r2SCAN gives CdZnSSe (#25) a unit-cell volume of 95.26 Å³ and a number of formula units Z of 1. r2SCAN+rVV10 gives Sb3TeS2 (#164) a unit-cell volume (12 atoms) of 333.0 Å³. PBEsol gives TiV3Al2C2 (#156) a unit-cell volume of 96.88 Å³ and a number of atoms in the cell of 8. r2SCAN predicts that Al2PSb (Pmc21) has a unit-cell volume of 197.0 Å³ and a number of formula units Z of 2. r2SCAN gives Mg2CoZn2Cd (#12) a unit-cell volume (12 atoms) of 200.0 Å³. PET-OMat-S (machine-learned potential) predicts that Fe3Pt2Co3 (P-4m2) has a unit-cell volume (8 atoms) of 100.5 Å³. r2SCAN gives TiTaNi2Al4 (#25) a unit-cell volume of 114.2 Å³ and a number of atoms in the cell of 8. PBE gives nickel monoboride (#225) a unit-cell volume of 70.96 Å³ and a number of atoms in the cell of 8. HSE06 gives Cs2AlH5 (#123) a unit-cell volume (8 atoms) of 158.4 Å³. PBEsol gives cesium hydrogen sulfide (#87) a unit-cell volume of 586.6 Å³, a number of atoms in the cell of 24 and a volume per atom of 24.44 Å³. r2SCAN+D3(BJ) predicts that AgSe2O5 (C2/c) has a unit-cell volume (Z = 4) of 483.9 Å³. r2SCAN+rVV10 predicts that P2TeO7 (#4) has a unit-cell volume of 268.4 Å³ and a number of formula units Z of 2. PBE predicts that V12SnGeSi2 (#202) has a unit-cell volume of 875.2 Å³, a number of atoms in the cell of 64 and a volume per atom of 13.67 Å³. PBEsol gives InAlSe2 (#9) a unit-cell volume of 412.8 Å³ and a number of formula units Z of 4. r2SCAN predicts that La8RuAl2 (#12) has a unit-cell volume of 668.6 Å³ and a number of atoms in the cell of 22. PET-OMat-S (machine-learned potential) gives Sc3Co (#194) a unit-cell volume (Z = 2) of 155.0 Å³ and a volume per atom of 19.37 Å³. PBEsol predicts that Mg4Si3GeN8 (#1) has a unit-cell volume of 174.9 Å³ and a number of formula units Z of 1. AM05 gives K2NaNbSe4 (I-42m) a unit-cell volume of 484.7 Å³ and a number of atoms in the cell of 16. HSEsol predicts that Ti2GeO6 (#72) has a unit-cell volume of 695.5 Å³ and a number of formula units Z of 4. EAM (force field) predicts that L10 NiPd has a unit-cell volume of 26.27 Å³ and a number of formula units Z of 1. r2SCAN predicts that CsSc3O5 (#62) has a unit-cell volume (36 atoms) of 518.8 Å³. PBE gives Y10FeIn3 (P63/mmc) a unit-cell volume (Z = 2) of 796.6 Å³. r2SCAN gives HgCdSeTe (Fmm2) a unit-cell volume (64 atoms) of 2063 Å³ and a volume per atom of 32.23 Å³. r2SCAN gives AgNiCoO4 (P2/c) a unit-cell volume of 165.2 Å³ and a number of atoms in the cell of 14.